DFT results

When cadmium lead fluoride (CdPbF₆) [No. 148] (-1.5% biaxial strain in the (0001) plane) is calculated with HSE06 hybrid DFT (remark: doubtful: it relaxed to a cell whose proportions differ from the given one's by over 8%), the average volume per atom is 17 A^3/atom.
When the F self-interstitial (Fᵢ) in strontium calcium fluoride (SrCaF₄) [No. 166] is calculated with r2SCAN with HSE06 band edges, the ZPL of the conduction-band-to-defect transition (initial charge state 0) is 7.07 eV, the relaxation energy for electron capture in charge state 0 is 2.37 eV, the average vibrational quantum for electron capture by a centre of charge 0 is 51 meV, the lower bound on the HR factor for electron capture at charge 0 is 46.8 and the PL peak position for radiative electron capture by the 0 charge state is 4.70 eV.
When NpO₈RbS₂ [No. 14] is calculated with HSE06 hybrid DFT, the computed VBM–CBM gap is 4.1 eV.
We ran HSE06+SOC on AsBa₂BiCa₂O [No. 107] and found that its Seebeck coefficient at zero doping and 300 K with 1/τ(E) ∝ DOS(E) is -233 uV/K, its Seebeck coefficient at zero doping and 600 K with 1/τ(E) ∝ DOS(E) is -136 uV/K and its Seebeck coefficient at zero doping and 900 K with 1/τ(E) ∝ DOS(E) is -84 uV/K.
When Ama2 Sr2GeSe4(100) on Pca21 ZrO2(110), fit 2 is calculated with r2SCAN+rVV10 with HSE06 band edges, the barrier height for holes going from Sr₂GeSe₄ to ZrO₂ is 1.57 eV and the barrier height for electrons going from ZrO₂ to Sr₂GeSe₄ is -1.30 eV.
When Ba3In [P63/mmc] is calculated with r2SCAN meta-GGA, the Ba 5d partial density of states at the Fermi level per eV per Ba atom is 0.40, the In 5s partial density of states at the Fermi level per eV per In atom is 0.006 and the In 5p partial density of states at the Fermi level per eV per In atom is 0.35.
We ran HSE06 hybrid DFT on Tl2Hg2NiCl8 [P-1] and found that its computed VBM–CBM gap is 3.2 eV.
When silver vanadium bromide (Ag₂VBr₆) [No. 15] is calculated with r2SCAN+U+rVV10, the volume magnetization μ_0M is 0.040 T.